## Mg3Hg2Te5 [R3m]
PBEsol results
volume of the unit cell (hexagonal axes): 1014 Å³
number of formula units Z: 3

## SrZrSe3 [Pnma]
HSEsol results
volume of the unit cell (Z = 4): 502.6 Å³

## NiW2 [Fm-3m]
LDA results
volume of the unit cell: 182.1 Å³
number of atoms in the cell: 12

## BaPt₃Si [P4/nmm]
SevenNet-0 (machine-learned potential) results
volume of the unit cell (10 atoms): 208.4 Å³
volume per atom: 20.84 Å³

## Mn2SiO4 [Pnma]
r²SCAN+D3 results
remark: D3 may have made this false
volume of the unit cell (Z = 4): 318.9 Å³
volume per atom: 11.39 Å³

## MgCd₃Te₄ [Pm3̄m]
PBEsol+SOC results
volume of the unit cell: 214.6 Å³
number of formula units Z: 1

## Zn2FeO3 [Cmc21]
HSE06 results
volume of the unit cell: 291.6 Å³
number of atoms in the cell: 24

## NaBa₂H₅ [Cccm]
r2SCAN results
volume of the unit cell: 535.4 Å³
number of atoms in the cell: 32

## Mg3ZnSn2Si2O12 [P1]
LAK results
remark: doubtful: the cell isn't fully relaxed
volume of the unit cell (20 atoms): 225.9 Å³

## Hf₂SnGeO₈ [Cmm2]
MACE-MPA-0 (machine-learned potential) results
volume of the unit cell: 285.3 Å³
number of atoms in the cell: 24
volume per atom: 11.89 Å³

## Ba₃PbRhO₆ [R3̄c]
r2SCAN results
volume of the unit cell (hexagonal axes, Z = 6): 1096 Å³

## KHgTlTe [F4̄3m]
PET-MAD-S 1.6 (machine-learned potential) results
volume of the unit cell: 546.1 Å³
number of atoms in the cell: 16

## beta-nickel monohydride
LDA results
volume of the unit cell (8 atoms): 48.02 Å³

## Ta3MoC4 [I4/mmm]
PET-OMAD-S (machine-learned potential) results
volume of the unit cell (Z = 2): 172.2 Å³
volume per atom: 10.76 Å³

## K4Na2AsP [P-6m2]
BEEF-vdW results
volume of the unit cell: 265.3 Å³
number of formula units Z: 1

## La₂ZrSe₅ [Pnma]
r²SCAN+rVV10 results
volume of the unit cell (Z = 4): 794.2 Å³

## Zr2GeSiS2 [P-4m2]
PET-OMat-S (machine-learned potential) results
volume of the unit cell (6 atoms): 105.0 Å³

## SnGe [P6₃mc]
GFN1-xTB (tight binding) results
volume of the unit cell (4 atoms): 113.1 Å³

## Ba3Pd3Cu [C2/m]
r2SCAN results
volume of the unit cell (Z = 4): 786.8 Å³
volume per atom: 28.10 Å³

## RbMgInTe₂ [Cmme]
r2SCAN results
volume of the unit cell (20 atoms): 826.9 Å³

## MgNiSi [Pnma]
PBEsol results
volume of the unit cell: 167.7 Å³
number of formula units Z: 4

## PdBe₂Al [Fm3̄m]
r2SCAN results
volume of the unit cell: 180.2 Å³
number of atoms in the cell: 16
volume per atom: 11.26 Å³

## Ca₂YbSb₂ [P3̄m1]
r²SCAN+rVV10 results
volume of the unit cell (5 atoms): 163.2 Å³

## TaWC₂ [C2/m]
r2SCAN results
volume of the unit cell (Z = 6): 259.6 Å³

## TiAuIn [F-43m]
MS0 results
volume of the unit cell (12 atoms): 245.1 Å³
volume per atom: 20.42 Å³

## LiSrBi [P4/nmm]
PBEsol results
volume of the unit cell (6 atoms): 170.9 Å³

## ScAl3C2O2 [P3m1]
r2SCAN results
volume of the unit cell (Z = 1): 92.24 Å³

## common salt
PBE results
volume of the unit cell (8 atoms): 186.1 Å³

## Ba₂PdO₃ [Immm]
CHGNet 0.3.0 (machine-learned potential) results
volume of the unit cell: 218.9 Å³
number of formula units Z: 2

## Na₃SbO [Cm]
r²SCAN+rVV10 results
volume of the unit cell: 647.7 Å³
number of atoms in the cell: 30

## cubic BaZrO3 [Pm-3m]
PBEsol results
volume of the unit cell: 73.15 Å³
number of atoms in the cell: 5

## BeAl₂SeS₃ [Pmn2₁]
r²SCANh results
volume of the unit cell: 549.4 Å³
number of formula units Z: 4